Calculated properties

MACE-MPA-0 (machine-learned potential) run on Ni7Au2 (P-62m) finished: unit cell volume (Z = 1) = 115.1 Å³